{"formula": "actinium magnesium zirconium oxide (Ac₂MgZrO₆)", "sg": "P2₁/m", "xc": "r²SCAN", "total magnetic moment per formula unit [μB]": 0.00}
{"formula": "copper bromide (CuBr)", "sg": "I4/m", "xc": "rev-vdW-DF2", "total magnetic moment per formula unit [μB]": 0.00}
{"formula": "barium iron tin oxide (Ba₂₄FeSn₇O₄₀)", "sg": "C2", "xc": "r²SCAN", "remark": "the magnetic order is undecided", "total magnetic moment per formula unit [μB]": 4.00}
{"formula": "ZnBe2MoN4", "sg": "Pc", "xc": "r²SCAN", "total magnetic moment per formula unit [μB]": 0.00}